PBEsol run on tetragonal KBF4 in I-42m finished: volume of the unit cell (Z = 2) = 188.0 Å³